r2SCAN+rVV10 predicts that TlZr4Te5 (P3m1) has a volume of the unit cell of 261.5 Å³ and a number of atoms in the cell of 10.
MACE-MPA-0 (machine-learned potential) gives CoAl2Si2 (C2/m) a conventional cell volume (20 atoms) of 279.1 Å³.
PBEsol gives TiNbCo4 (Pmma) a cell volume (Z = 2) of 143.3 Å³ and a volume per atom of 11.94 Å³.
EAM (force field) predicts that TiNiAl2 (Fm-3m) has a unit cell volume (16 atoms) of 253.2 Å³.
r2SCAN+U predicts that Cs2MoF6 (P-3m1) has a volume of the unit cell (9 atoms) of 171.2 Å³ and a volume per atom of 19.02 Å³.
optB86b-vdW gives hexagonal yttrium manganite (P6_3cm) a conventional cell volume of 369.6 Å³ and a number of formula units Z of 6.
PBEsol gives LiCNS (Pnma) a volume of the conventional unit cell (Z = 4) of 233.3 Å³ and a volume per atom of 14.58 Å³.
optB88-vdW predicts that anatase-type zirconia has a unit cell volume (Z = 4) of 175.8 Å³.
PBEsol gives MgBeH2F2 (C2) (remark: doubtful: two programs disagree under PBEsol) a volume of the unit cell (12 atoms) of 181.6 Å³.
rVV10 gives ZrTiSe4 (P2/m) a volume of the conventional unit cell of 145.3 Å³, a number of formula units Z of 1 and a volume per atom of 24.22 Å³.
PBEsol predicts that Mo2W2Pd7Pt (Pmm2) has a volume of the conventional unit cell (Z = 1) of 175.3 Å³.
PBE predicts that Zn2SiGeP4 (I-4) has a volume of the conventional unit cell of 317.9 Å³ and a number of formula units Z of 2.
PET-OMAD-S (machine-learned potential) gives LaBi2GaBr3 (P4/mmm) a unit-cell volume of 226.6 Å³ and a number of atoms in the cell of 7.
r2SCAN gives lithium tetraborate (Li2B4O7) (I4_1cd) a unit-cell volume (104 atoms) of 933.9 Å³ and a volume per atom of 8.980 Å³.
HSE06 gives La3Sc5O12 (Ia-3d) a unit-cell volume (160 atoms) of 2270 Å³.
PBEsol gives manganese sulfate (MnSO4) (Cmcm) a unit cell volume of 289.0 Å³ and a number of formula units Z of 4.
LDA predicts that ScB2N3 (Cm) has a cell volume V (Z = 4) of 235.7 Å³.
PBE gives Cs2Cd3P2Se (P6/mmm) a unit cell volume of 444.0 Å³, a number of formula units Z of 1 and a volume per atom of 55.49 Å³.
r2SCAN predicts that Li2IrAl (F-43m) has a volume of the conventional unit cell of 209.8 Å³ and a number of formula units Z of 4.
r2SCAN gives MgZr3N (Cmcm) a volume of the unit cell (Z = 4) of 373.8 Å³ and a volume per atom of 18.69 Å³.
r2SCAN+rVV10 gives tungsten dichloride dioxide (WO2Cl2) (Pmc2_1) a unit cell volume (10 atoms) of 235.1 Å³.
r2SCAN+rVV10 gives Bi2HgSe4 (C2/m) a unit-cell volume (Z = 2) of 426.2 Å³ and a volume per atom of 30.44 Å³.
PET-MAD-S 1.6+D3(BJ) (machine-learned potential) gives Ag2Al2TeSe3 (C2) a cell volume (16 atoms) of 408.9 Å³.
OFR2 gives Sr2MgAg (P4mm) a cell volume of 130.5 Å³ and a number of formula units Z of 1.
r2SCAN predicts that Mn4Cu2Ga2N (P4/mmm) has a volume of the conventional unit cell of 115.0 Å³, a number of formula units Z of 1 and a volume per atom of 12.78 Å³.
HSE06 predicts that PbSnCdSe3 (P2_1/m) has a conventional cell volume (Z = 2) of 368.0 Å³ and a volume per atom of 30.66 Å³.
PBEsol gives CdZn2Sb2 (P-3m1) a cell volume of 114.7 Å³ and a number of atoms in the cell of 5.
r2SCAN gives BaCdO (P4/nmm) a cell volume (Z = 2) of 132.2 Å³ and a volume per atom of 22.03 Å³.
PET-OMat-S (machine-learned potential) gives Rb2K2ZnP2 (R-3m) a cell volume V (hexagonal axes, 21 atoms) of 780.7 Å³.
PET-OMAD-S (machine-learned potential) predicts that Rh2PtCu3 (Pm) has a volume of the conventional unit cell of 76.67 Å³ and a number of atoms in the cell of 6.
PBEsol predicts that TaSiC2 (P3m1) has a unit cell volume of 97.16 Å³ and a number of formula units Z of 2.
r2SCAN gives AuB3 (P-6m2) a cell volume of 37.73 Å³ and a number of formula units Z of 1.